First-principles data

InAlSb₂ (space group P4̄m2) was studied in PBE+D3(BJ), where its unit-cell volume (4 atoms) equals 128.7 Å³.